At the LDA level, Ba₂HfO₄ in I4/mmm, tetragonal shows a volume of the unit cell (Z = 2) of 224.8 Å³.
According to rVV10, CH4N2Se in Pnma has a volume of the unit cell of 377.7 Å³ and a number of formula units Z of 4.
At the PBE+D3(BJ) level, ZrSn3S4Se4 in P3m1 shows a volume of the unit cell (Z = 1) of 285.2 Å³ and a volume per atom of 23.76 Å³.
At the r2SCAN level, MgWN2 in P-6m2 shows a volume of the unit cell (20 atoms) of 195.2 Å³.
At the PBEsol level, ZnGa in R3̄m, rhombohedral shows a volume of the unit cell (hexagonal axes, Z = 3) of 95.22 Å³.
At the rev-vdW-DF2 level, Bi₄Te₄SO in P2/m, monoclinic shows a volume of the unit cell (Z = 1) of 295.7 Å³.
At the HSE06 level, LaLiF₄ in P4/mmm, tetragonal shows a volume of the unit cell (Z = 1) of 85.79 Å³.
According to PET-OMAD-S (machine-learned potential), AlN in Fm3̄m, cubic has a volume of the unit cell of 66.29 Å³ and a number of atoms in the cell of 8.
At the MACE-MPA-0 (machine-learned potential) level, Ag₂Cu₂InSn in I4mm, tetragonal shows a volume of the unit cell (12 atoms) of 225.6 Å³.
At the r2SCAN level, CaZn₂P₂ in P3̄m1, trigonal shows a volume of the unit cell (5 atoms) of 95.00 Å³.
According to r²SCAN+rVV10, Ca₃Ir in Cmcm, orthorhombic has a volume of the unit cell (Z = 4) of 460.5 Å³.
According to PBE, Pd5CdAs in P4/mmm has a volume of the unit cell (7 atoms) of 116.2 Å³ and a volume per atom of 16.60 Å³.
At the BEEF-vdW level, chalcostibite CuSbS₂ shows a volume of the unit cell of 355.4 Å³, a number of atoms in the cell of 16 and a volume per atom of 22.21 Å³.
According to r²SCAN+rVV10, V₁₀Mn in C2/m, monoclinic has a volume of the unit cell (22 atoms) of 282.2 Å³ and a volume per atom of 12.83 Å³.
According to r2SCAN, LiCoV₄O₈ in R3̄m, rhombohedral has a volume of the unit cell (hexagonal axes, Z = 6) of 852.6 Å³ and a volume per atom of 10.15 Å³.
According to r²SCAN+rVV10, HfSe₂S in P2₁/m, monoclinic has a volume of the unit cell (Z = 2) of 178.3 Å³.
According to WC, LaNi₂Ge₂ in I4/mmm, tetragonal has a volume of the unit cell of 170.0 Å³ and a number of atoms in the cell of 10.
At the r²SCAN+rVV10 level, Ti₂NbMo₃ in R3̄m, rhombohedral shows a volume of the unit cell (hexagonal axes, Z = 3) of 307.8 Å³.
At the PBEsol level, AuBaAs in P6̄m2, hexagonal shows a volume of the unit cell (3 atoms) of 79.70 Å³.
According to r2SCAN, AlTi4Si2N8 in P63mc has a volume of the unit cell (30 atoms) of 299.7 Å³.
At the r²SCAN+rVV10 level, Bi₂O₂ClBr in P4mm, tetragonal shows a volume of the unit cell of 118.4 Å³, a number of formula units Z of 1 and a volume per atom of 19.74 Å³.
At the r2SCAN level, CrRh₃ in Pmmn, orthorhombic shows a volume of the unit cell of 108.3 Å³ and a number of formula units Z of 2.
According to SevenNet-0 (machine-learned potential), Hg₃S₂Te in P3m1, trigonal has a volume of the unit cell of 181.3 Å³ and a number of atoms in the cell of 6.
At the TPSS level, BaPdAgIn in R3m, rhombohedral shows a volume of the unit cell (hexagonal axes) of 325.2 Å³ and a number of atoms in the cell of 12.